CuZn2GaS4 (I-42m); PET-OMAD-S (machine-learned potential); unit cell volume 299.6 Å³; number of formula units Z 2
Nb9Se (#11); r2SCAN; unit cell volume (Z = 2) 359.6 Å³
Cl2PZr2 (#164); r2SCAN+D4; conventional cell volume 108.8 Å³; number of formula units Z 1
C3Ge3HfSi5 (#6); PET-OMat-S (machine-learned potential); unit cell volume 187.2 Å³; number of formula units Z 1
Ge7Pb4Sn (#8); PBEsol; conventional cell volume 704.5 Å³; number of atoms in the cell 24
Ca6EuO(PO4)4 (R-3m); r2SCAN; unit cell volume (hexagonal axes, 84 atoms) 1074 Å³; volume per atom 12.79 Å³
Sr5CuF12 (C2/m); r2SCAN; unit-cell volume 563.8 Å³; number of formula units Z 2
Y3Zn2 (#65); SOGGA; unit cell volume (Z = 2) 242.8 Å³
gadolinium oxychloride (#187); r2SCAN; cell volume V (3 atoms) 56.13 Å³
Cu2HgS4Sn (#121); PBE; cell volume V 352.3 Å³; number of formula units Z 2; volume per atom 22.02 Å³
CoNb2O6 (Pbcn); PBE+D3 (remark: D3 may have made this false); cell volume V (36 atoms) 408.2 Å³
BaBeHN (#26); PBE0; volume of the unit cell (8 atoms) 127.4 Å³
AlB2-type LuB2 (P6/mmm); r2SCAN; cell volume V (3 atoms) 33.59 Å³
Au2BiInY2 (#122); PBE; unit cell volume 636.0 Å³; number of formula units Z 4
chalcopyrite cadmium germanium arsenide (#122); PET-OMAD-S (machine-learned potential); cell volume V 400.3 Å³; number of formula units Z 4
Al3As2GaSb2 (#25); r2SCAN+D4; conventional cell volume 205.6 Å³; number of atoms in the cell 8